alpha-Sm (R-3m)
functional: OFR2
conventional cell volume (hexagonal axes, 9 atoms): 296.6 Å³
volume per atom: 32.96 Å³

Zr4C2SbS (P-6m2)
functional: DFT-LDA
unit-cell volume: 127.5 Å³
number of formula units Z: 1